Calculated properties

triclinic La7GaO12 [P1, #1]; PBEsol; conventional cell volume 314.5 Å³; number of atoms in the cell 20; volume per atom 15.72 Å³
monoclinic thallium gallium diselenide [C2/m, #12]; r2SCAN+rVV10; volume of the conventional unit cell (Z = 4) 443.2 Å³
tetragonal Ni6Ga4AlSn [I4/mmm, #139]; r2SCAN; conventional cell volume (Z = 2) 299.2 Å³
monoclinic zinc metasilicate [C2/m, #12]; rigid-ion Morse (force field) (remark: doubtful: it relaxed to a cell whose proportions differ from the given one's by over 8%); cell volume (Z = 4) 215.6 Å³
monoclinic Ca2Mg2Fe6O13 [Pm, #6]; PBE+U; volume of the conventional unit cell (Z = 1) 283.6 Å³
K6Ta3Nb3O12(BO3)4 [Pmc21]; r2SCAN; cell volume V (80 atoms) 1053 Å³
spinel Cr2MnO4; PET-OMat-S (machine-learned potential) (remark: not the ground state); cell volume V 637.6 Å³; number of atoms in the cell 56; volume per atom 11.39 Å³
HgSn3SbP [P21/m]; r2SCAN; unit cell volume (12 atoms) 334.8 Å³; volume per atom 27.90 Å³
orthorhombic TiIrSi [Pnma, #62]; r2SCAN; cell volume V 173.5 Å³; number of atoms in the cell 12
rock-salt ZnO [Fm-3m]; r2SCAN; conventional cell volume (Z = 4) 78.31 Å³
Ag3HgCl6 [P21/c]; r2SCAN+rVV10; unit cell volume (20 atoms) 457.0 Å³
tetragonal lutetium nickel borocarbide [I4/mmm, #139]; PBE; unit cell volume (Z = 2) 127.4 Å³; volume per atom 10.62 Å³
orthorhombic CeV2O5 [Pbam, #55]; r2SCAN; volume of the unit cell 379.2 Å³; number of formula units Z 4
hexagonal LuHfN [P-6m2, #187]; r2SCAN+SOC; unit cell volume (Z = 2) 99.33 Å³; volume per atom 16.56 Å³
monoclinic PbCd5Se5Te [Cm, #8]; PBEsol; conventional cell volume (Z = 2) 721.6 Å³; volume per atom 30.07 Å³
Ti2Co2Sn [P4/mbm]; r2SCAN; unit cell volume 147.8 Å³; number of formula units Z 2; volume per atom 14.78 Å³
hexagonal TbHBr2 [P63/mmc, #194]; r2SCAN; unit cell volume 186.6 Å³; number of atoms in the cell 8; volume per atom 23.33 Å³
monoclinic zirconia [C2/m, #12]; rigid-ion Morse (force field); cell volume V (Z = 8) 361.5 Å³
tetragonal Y3Hg2In [P4/mmm, #123]; PET-OMat-S (machine-learned potential); volume of the conventional unit cell (Z = 1) 156.8 Å³
monoclinic Ti2Pd3 [C2/m, #12]; EAM (force field); unit-cell volume (Z = 2) 162.7 Å³
monoclinic ordered SnSe0.5S0.5Te [Pm, #6]; LDA (remark: doubtful: this method may have relaxed the cell to another structure than the given one); volume of the conventional unit cell 161.5 Å³; number of atoms in the cell 6
BP [P63/mmc]; PBE; unit-cell volume (4 atoms) 41.38 Å³
monoclinic Cu4Li3 [C2/m, #12]; r2SCAN; unit-cell volume 170.4 Å³; number of atoms in the cell 14
rhombohedral NaAsF6 [R-3]; r2SCAN; unit cell volume (hexagonal axes) 325.7 Å³; number of formula units Z 3; volume per atom 13.57 Å³